Computed values

Ta8Sn (R-3) / r²SCAN / unit-cell volume (hexagonal axes, 27 atoms) 496.8 Å³
MgTe (R3m, no. 160) / LDA / unit-cell volume (hexagonal axes, Z = 9) 581.8 Å³ / volume per atom 32.32 Å³
La₁₂CuMg₅Pt₅TaO₃₆ (P1̄, no. 2) / r²SCAN / unit-cell volume (Z = 1) 754.8 Å³
CaF2-type PtAl₂ / GGA-PBEsol / unit-cell volume 205.0 Å³ / number of atoms in the cell 12 / volume per atom 17.08 Å³
B1 AlP / GGA-PBEsol / unit-cell volume (Z = 4) 127.5 Å³ / volume per atom 15.94 Å³
SrMg₅ (P6/mmm, no. 191) / r²SCAN / unit-cell volume (6 atoms) 167.3 Å³
ScIr₂P₂ (P3̄m1, no. 164) / r²SCAN / unit-cell volume (5 atoms) 79.90 Å³ / volume per atom 15.98 Å³
Cs₂TlInF₆ (Fm3̄m, no. 225) / OFR2 / unit-cell volume (40 atoms) 826.8 Å³ / volume per atom 20.67 Å³
brownmillerite Sr₂Co₂O₅ (Ima2, no. 46) / vdW-DF2 / unit-cell volume (Z = 4) 505.1 Å³ / volume per atom 14.03 Å³
Pd₂Te₄Se₃ (P31m, no. 157) / LDA / unit-cell volume 206.5 Å³ / number of formula units Z 1
MgTiO2F2 (Pc) / r2SCANh / unit-cell volume 128.4 Å³ / number of atoms in the cell 12
CdSnSTe (Cm, no. 8) / r²SCAN / unit-cell volume 502.5 Å³ / number of formula units Z 4
Sb₂Te₃ (R3̄m, no. 166) / r2SCAN+rVV10 / unit-cell volume (hexagonal axes) 494.3 Å³ / number of atoms in the cell 15
SnCdO₂ (P4mm, no. 99) / PBE+D3(BJ) / unit-cell volume 68.11 Å³ / number of atoms in the cell 4 / volume per atom 17.03 Å³
HfTiB₄ (P6/mmm, no. 191) / revTPSS / unit-cell volume 54.47 Å³ / number of formula units Z 1
Rb₂NaCuBr₅ (Cmc2₁, no. 36) / r2SCAN+U+rVV10 / unit-cell volume 1166 Å³ / number of formula units Z 4
SnS (P21/m) / rev-vdW-DF2 / unit-cell volume (Z = 2) 96.87 Å³
ThReBr (P3̄m1, no. 164) / r2SCAN+rVV10 / unit-cell volume 169.3 Å³ / number of formula units Z 2 / volume per atom 28.22 Å³
C6H22Br4N2Sn (P-1) / PET-MAD-S 1.6+D3(BJ) (machine-learned potential) / unit-cell volume (35 atoms) 395.7 Å³
AuCrO₂ (C2/m, no. 12) / LDA / unit-cell volume 89.02 Å³ / number of formula units Z 2
Pt2Zn3 (P63/mmc) / GGA-PBEsol / unit-cell volume (Z = 2) 167.6 Å³
Cr₂AlInSe₆ (Cm, no. 8) / rev-vdW-DF2 / unit-cell volume 459.8 Å³ / number of formula units Z 2 / volume per atom 22.99 Å³
Mg8Pt4Pd2ZnIn (P2/m) / BEEF-vdW / unit-cell volume (16 atoms) 274.3 Å³
ZnCdHgSe₂Te (Cm, no. 8) / Stillinger-Weber (force field) / unit-cell volume (Z = 4) 665.1 Å³
In2AlN3 (Cmc21) / HSE / unit-cell volume 323.8 Å³ / number of atoms in the cell 24
FeCoNi₂ (P4/mmm, no. 123) / r²SCAN / unit-cell volume (4 atoms) 43.48 Å³
CsRb2TcO4 (I-4) / HSE / unit-cell volume (Z = 2) 368.4 Å³
Ba₄Nb₂WO₁₂ (R3m, no. 160) / r²SCAN / unit-cell volume (hexagonal axes) 815.7 Å³ / number of atoms in the cell 57
SbBAs₂ (P3̄m1, no. 164) / LDA / unit-cell volume (Z = 2) 148.6 Å³
Pt₃Cd₇ (Imm2, no. 44) / r²SCAN / unit-cell volume (Z = 8) 1771 Å³
B₄C (Cm, no. 8) / r2SCAN-L / unit-cell volume 216.9 Å³ / number of atoms in the cell 30
CsRbAu₂Se₂ (Amm2, no. 38) / HSE / unit-cell volume 439.9 Å³ / number of formula units Z 2